Crystal	Symmetry	Functional	Result
HgTe2I	Pmma	WC	volume of the conventional unit cell (8 atoms) 257.5 Å³
Cd4Te3Se	P-43m	r2SCAN	cell volume 268.6 Å³; number of formula units Z 1